Calculated properties

Crystal & Symmetry & Functional & Result \\
\hline
CaLaPtCu & Amm2 & r²SCAN & conventional cell volume 194.2 Å³; number of atoms in the cell 8 \\
Mg2Cr2S5 & Cmc21 & r2SCAN+rVV10 & conventional cell volume 2627 Å³; number of atoms in the cell 144; volume per atom 18.24 Å³ \\
zirconium diselenide (ZrSe$_{2}$) & Pbca, #61 & MACE-MPA-0 (machine-learned potential) & conventional cell volume (Z = 8) 555.1 Å³ \\
CuGa$_{3}$As$_{2}$Se$_{2}$ & P$\bar{4}$m2, #115 & r2SCANh & conventional cell volume 177.6 Å³; number of atoms in the cell 8 \\
Ba$_{2}$Pd$_{3}$ZnGa$_{4}$ & P$\bar{4}$m2, #115 & r²SCAN & conventional cell volume (Z = 1) 214.7 Å³; volume per atom 21.47 Å³ \\
Ba$_{2}$CaCu$_{2}$O$_{6}$ & I4/mmm, #139 & r²SCAN & conventional cell volume (22 atoms) 304.5 Å³; volume per atom 13.84 Å³ \\
MoRe$_{3}$C$_{2}$ & P$\bar{6}$m2, #187 & r²SCAN & conventional cell volume (6 atoms) 70.38 Å³; volume per atom 11.73 Å³ \\
Cs$_{2}$Na$_{3}$LiAs$_{2}$ & Pm, #6 & CAM-B3LYP & conventional cell volume 258.7 Å³; number of formula units Z 1 \\
InGaO$_{3}$ & R32, #155 & PET-OMAD-S (machine-learned potential) & conventional cell volume (hexagonal axes, 30 atoms) 336.4 Å³ \\
AgCuF$_{5}$ & P$\bar{1}$, #2 & r²SCAN & conventional cell volume (7 atoms) 92.40 Å³ \\
Mn$_{2}$Fe$_{5}$Al & I4/mmm, #139 & MACE-MPA-0 (machine-learned potential) & conventional cell volume (Z = 2) 183.5 Å³ \\
Cu$_{3}$TaSeS$_{3}$ & R3m, #160 & PET-OMat-S (machine-learned potential) & conventional cell volume (hexagonal axes, Z = 3) 518.8 Å³ \\
ordered EuSe$_{0.75}$S$_{0.25}$ & Pm$\bar{3}$m, #221 & MACE-MPA-0 (machine-learned potential) & conventional cell volume 222.9 Å³; number of atoms in the cell 8; volume per atom 27.86 Å³ \\
TaNbO$_{5}$ & Pmmm, #47 & SevenNet-l3i5 (machine-learned potential) & conventional cell volume (Z = 2) 200.1 Å³ \\
BaPdCl$_{6}$ & R$\bar{3}$m, #166 & HSE06+D3 & conventional cell volume (hexagonal axes, 24 atoms) 618.4 Å³ \\
CaZnSn & P4/nmm, #129 & r²SCAN & conventional cell volume 147.1 Å³; number of formula units Z 2 \\
Ba$_{3}$Mo$_{2}$O$_{9}$ & P6$_{3}$/mmc, #194 & r2SCAN+U & conventional cell volume (Z = 2) 436.5 Å³ \\
AgTiF5 & C2 & r²SCAN & conventional cell volume (Z = 4) 439.6 Å³ \\
Co6PdFe & Pmm2 & PBEsol & conventional cell volume (8 atoms) 88.72 Å³ \\
C$_{12}$H$_{13}$N$_{3}$O$_{6}$ & P2$_{1}$, #4 & r2SCAN+rVV10 & conventional cell volume 597.0 Å³; number of atoms in the cell 68; volume per atom 8.780 Å³ \\
BaMnIn$_{3}$ & Pm$\bar{3}$m, #221 & PET-OMat-S (machine-learned potential) & conventional cell volume 136.4 Å³; number of atoms in the cell 5 \\
LuZnAsO & R$\bar{3}$m, #166 & HSE06 & conventional cell volume (hexagonal axes, Z = 6) 406.6 Å³ \\
scandium aluminate (ScAlO$_{3}$) & R$\bar{3}$, #148 & r²SCAN & conventional cell volume (hexagonal axes) 300.9 Å³; number of formula units Z 6; volume per atom 10.03 Å³ \\
CaZrP$_{2}$ & R3m, #160 & PET-OMAD-S (machine-learned potential) & conventional cell volume (hexagonal axes) 251.8 Å³; number of formula units Z 3; volume per atom 20.98 Å³ \\